Calculations on Al₆InP₇ (Imm2) with HSE06 yield a unit cell volume of 592.7 Å³ and a number of atoms in the cell of 28.
With r2SCAN+D4, we obtain for RhGaI₆ (F222) a conventional cell volume (Z = 8) of 2207 Å³.
With PBE, we obtain for BaB3C3 (Pm-3n) a unit cell volume of 125.2 Å³ and a number of atoms in the cell of 14.
With PBEsol, we obtain for HgCdS₂ (P4/mmm) a volume of the unit cell of 80.37 Å³ and a number of atoms in the cell of 4.
Calculations on Al3GaSe3S2 (Cm) with r2SCAN yield a cell volume V of 362.0 Å³ and a number of atoms in the cell of 18.
With rVV10, we obtain for W₂S₃Te (C2/m) a unit cell volume of 492.4 Å³, a number of formula units Z of 4 and a volume per atom of 20.52 Å³.
Calculations on Mo₂SrBaO₈ (I4̄m2) with r2SCAN yield a cell volume V of 431.5 Å³ and a number of formula units Z of 2.
With r2SCAN+rVV10, we obtain for KI₄Br (P1̄) a volume of the conventional unit cell (Z = 2) of 507.7 Å³ and a volume per atom of 42.31 Å³.